Calculations on cesium manganese tribromide (CsMnBr3) [P63/mmc] with HSE (remark: not the ground state) yield a magnetic moment of 5.0 μB per formula unit.

With r²SCAN, we obtain for Sr2Cu2Se [R-3m] a net moment of 0.00 μB/formula unit.

Calculations on KSn2I4Br [I4/mcm] with r²SCAN yield a total spin moment of 0.00 μB/formula unit.

Calculations on Al2ZrN3 [Cmc21] with r²SCAN yield a net magnetic moment of 0.00 μB/formula unit.

With optB86b-vdW, we obtain for germanium monotelluride (GeTe) [Pmn21] a net magnetic moment of 0.00 μB per formula unit.

With r2SCAN+U, we obtain for La3Fe2CrO9 [I212121] a total magnetic moment per formula unit of 0.00 μB.

Calculations on W6B [C2/m] with r²SCAN yield a net moment per formula unit of 0.00 μB.

With r²SCAN, we obtain for Zr5Al3 [I4/mcm] (remark: the magnetic order is undecided) a magnetic moment of 2.53 μB per formula unit.

With LDA, we obtain for Bi2FeAlO6 [I4/m] (remark: another spin order may be lower) a total magnetic moment of 1.01 μB per formula unit.

Calculations on CaNiZnSi2 [I4mm] with r²SCAN yield a magnetic moment of 0.00 μB/formula unit.

With r²SCAN, we obtain for Sc5CCl8 [C2/m] a net moment per formula unit of 0.00 μB.

With r²SCAN, we obtain for Na3UNp2S6 [C2/m] a total magnetization per formula unit of 0.00 μ_B.

With r2SCAN+U+rVV10, we obtain for Tl2CuAsO4 [P21] a total spin moment of 0.00 μB/formula unit.

With r²SCAN, we obtain for Eu2PtN2 [I4/mmm] a total magnetic moment per formula unit of 12.0 μB.

Calculations on Ni4PdPt5 [Pmmm] with r²SCAN yield a magnetic moment per formula unit of 5.86 μB.

With r2SCAN+D4, we obtain for γ-cadmium(II) hydroxide a total magnetic moment of 0.00 μB/formula unit.